First-principles data

- orthorhombic lanthanum gallium selenide (LaGaSe$_2$) in Pmn2$_1$, no. 31: MACE-MPA-0 (machine-learned potential) isotropic shear modulus μ (Hill approximation) 29.05 GPa, aggregate Young's modulus Y (VRH) 74.21 GPa, ν$_H$ 0.277, longitudinal sound speed in the polycrystalline material 3.962 km s⁻¹, shear sound speed (polycrystalline) 2.199 km s⁻¹, Debye temperature Θ$_D$ from the average sound velocity 248.3 K
- triclinic C$_4$H$_5$BrIN$_3$ in P$\bar{1}$, no. 2: PET-MAD-S 1.6+D3(BJ) (machine-learned potential) isotropic shear modulus μ (Hill approximation) 5.07 GPa, aggregate Young's modulus Y (VRH) 13.53 GPa, ν$_H$ 0.334
- orthorhombic intermetallic Mn$_3$PtPdNi$_7$ in Fmmm, no. 69: PET-OMat-S (machine-learned potential) isotropic shear modulus μ (Hill approximation) 88.30 GPa, aggregate Young's modulus Y (VRH) 225.2 GPa, ν$_H$ 0.275, longitudinal sound speed in the polycrystalline material 5.334 km s⁻¹, shear sound speed (polycrystalline) 2.971 km s⁻¹, Debye temperature Θ$_D$ from the average sound velocity 428.6 K
- tetragonal potassium sodium niobium oxide (K$_2$NaNbO$_4$) in I$\bar{4}$, no. 82: PBEsol isotropic shear modulus μ (Hill approximation) 10.00 GPa, aggregate Young's modulus Y (VRH) 27.18 GPa, elastic tensor component C$_{11}$ 63.21 GPa, elastic tensor component C$_{12}$ 27.33 GPa, elastic tensor component C$_{13}$ 33.19 GPa
- trigonal zirconium niobium carbide (ZrNbC) in P3m1, no. 156, periodic 1/1 multilayer: PET-OMat-S (machine-learned potential) isotropic shear modulus μ (Hill approximation) 53.82 GPa, aggregate Young's modulus Y (VRH) 144.9 GPa, ω$_{max}$(Γ) of the simulation cell 565.6 cm-1, ν$_H$ 0.346, longitudinal sound speed in the polycrystalline material 5.739 km s⁻¹, shear sound speed (polycrystalline) 2.784 km s⁻¹
- monoclinic BaAg$_2$SiS$_3$Se in P2$_1$, no. 4: MACE-MPA-0 (machine-learned potential) isotropic shear modulus μ (Hill approximation) 14.19 GPa, aggregate Young's modulus Y (VRH) 36.96 GPa, ω$_{max}$(Γ) of the simulation cell 481.2 cm-1, ΔE vs. Cm order -2.775 meV/atom, ν$_H$ 0.302, longitudinal sound speed in the polycrystalline material 3.259 km s⁻¹
- cubic calcium aluminum tantalum oxide (Ca$_2$AlTaO$_6$) in Fm$\bar{3}$m, no. 225: PBEsol isotropic shear modulus μ (Hill approximation) 110.1 GPa, aggregate Young's modulus Y (VRH) 276.8 GPa, elastic tensor component C$_{11}$ 352.0 GPa, elastic tensor component C$_{12}$ 108.8 GPa, elastic tensor component C$_{44}$ 103.0 GPa
- monoclinic aluminum scandium indium nitride (AlScIn$_2$N$_4$) in Cm, no. 8: PET-OMAD-S (machine-learned potential) isotropic shear modulus μ (Hill approximation) 108.7 GPa, aggregate Young's modulus Y (VRH) 275.2 GPa, ν$_H$ 0.266, longitudinal sound speed in the polycrystalline material 7.163 km s⁻¹, shear sound speed (polycrystalline) 4.046 km s⁻¹, Debye temperature Θ$_D$ from the average sound velocity 599.2 K